Calculated properties

Crystal	Symmetry	Method	Remark	Result
cubic Pd7Te	Fm-3m	DFT-r2SCAN	-	magnetic moment 0.00 μB per formula unit
Np2Tc3Si4	P21/c	DFT-r2SCAN	-	total magnetic moment per formula unit 6.89 μB
triclinic KZn7Pd7TaF48	P1	r2SCAN0	-	magnetic moment 0.00 μB/formula unit
orthorhombic Ni5Au8Cu2	Immm	DFT-PBE	-	net moment 0.48 μB per formula unit
monoclinic zinc tungstate	P2/c	r2SCAN+D4	-	magnetic moment per formula unit 0.00 μB
LiNi16Si24Te8	P3m1	DFT-r2SCAN	-	net magnetic moment per formula unit 0.00 μB
trigonal Fe2Zn3	P-3m1	WC	another spin order may be lower	total magnetic moment per formula unit 4.05 μB
trigonal Tl3Cu2NiBr9	P-3m1	r2SCAN+U+rVV10	-	total spin moment 0.04 μB/formula unit
monoclinic Co3Cu8	C2/m	DFT-r2SCAN	another spin order may be lower	total magnetic moment per formula unit 5.35 μB
rhombohedral YCr2MoO6	R3	r2SCAN+U	-	magnetic moment 3.0 μB/formula unit
tetragonal FePt12In3	P4/mmm	DFT-r2SCAN	-	net moment 5.17 μB/formula unit
tetragonal DyMn2GeSi	I4mm	DFT-PBEsol	another spin order may be lower	total spin moment 8.39 μB per formula unit
monoclinic NaBa2InO2(O2)2	C2	DFT-r2SCAN	-	magnetic moment per formula unit 0.00 μB
tetragonal lead iron tantalate	P4/mmm	DFT-HSE06	not the ground state	net moment 5.0 μB/formula unit
rhombohedral barium nitride hydride	R-3m	DFT-PBE	-	net magnetic moment per formula unit 0.00 μB
BaI2·2H2O	C2/c	DFT-r2SCAN	-	total magnetic moment 0.00 μB per formula unit
hexagonal Mn3Ni3SbP2	P-6	DFT-r2SCAN	another spin order may be lower	total magnetic moment per formula unit 10.42 μB
tetragonal Rb2LiFeF6	P4/mmm	DFT-HSE06	-	net moment 0.00 μB/formula unit
tetragonal divanadium hydride	P42	DFT-r2SCAN	-	total spin moment 0.00 μB/formula unit
monoclinic ZnSc4Hf(AsO4)6	C2/m	DFT-r2SCAN	-	net magnetic moment 0.00 μB/formula unit
orthorhombic ZnSc2CrO6	Pmc21	r2SCAN+U	the magnetic order is undecided	magnetic moment 2.0 μB per formula unit
NiMo2O7	I41/amd	r2SCAN+U+rVV10	-	net magnetic moment 0.00 μB/formula unit
trigonal CrPtTe2	P-3m1	HSEsol	another spin order may be lower	net magnetic moment 3.70 μB/formula unit
cubic NaNiBe12	Fm-3c	r2SCAN+rVV10	-	total spin moment 0.00 μB per formula unit